Simulation summary

PBEsol gives HfWO4 in Cmmm a cell volume of 142.2 Å³ and a number of atoms in the cell of 12.
r2SCAN gives AuAgPd6In4 in P3m1 a cell volume of 206.1 Å³ and a number of atoms in the cell of 12.
r2SCAN predicts that PaVO5 in C2/c has a cell volume of 477.4 Å³ and a number of formula units Z of 4.
GFN1-xTB (tight binding) predicts that Mo6PbS8 in R-3 has a cell volume (hexagonal axes, Z = 3) of 892.4 Å³.
r2SCAN predicts that LaRhAg in Pmma has a cell volume of 141.5 Å³, a number of atoms in the cell of 6 and a volume per atom of 23.59 Å³.
r2SCAN predicts that SrEuAg2S2F2 in P4mm has a cell volume (Z = 1) of 148.8 Å³.
r2SCAN predicts that LaTi4Se8 in R-3m has a cell volume (hexagonal axes) of 978.1 Å³ and a number of formula units Z of 3.
r2SCAN+rVV10 predicts that C12H24N2S2 in P-1 has a cell volume of 347.6 Å³, a number of atoms in the cell of 40 and a volume per atom of 8.690 Å³.
r2SCAN+rVV10 gives KNaSrTeI2 in Ibam a cell volume (48 atoms) of 1817 Å³ and a volume per atom of 37.86 Å³.
r2SCAN+rVV10 predicts that HgSc2Se4 in P2/m has a cell volume of 180.2 Å³, a number of atoms in the cell of 7 and a volume per atom of 25.74 Å³.
rVV10 gives SnGe2ZnO4 in Pmm2 a cell volume of 132.2 Å³ and a number of atoms in the cell of 8.
SevenNet-l3i5+D3(BJ) (machine-learned potential) gives InGaSe2 in R3m a cell volume (hexagonal axes) of 322.5 Å³ and a number of atoms in the cell of 12.
PBE predicts that CsGeBrI2 in Cm has a cell volume (10 atoms) of 454.3 Å³.
PBE predicts that SnPb3 in Fm-3m has a cell volume of 499.6 Å³ and a number of formula units Z of 4.
r2SCAN gives TiAgAu4 in Pmmm a cell volume of 103.6 Å³ and a number of formula units Z of 1.
r2SCAN gives Ce2HfB6C3 in P6/mmm a cell volume of 131.4 Å³, a number of formula units Z of 1 and a volume per atom of 10.95 Å³.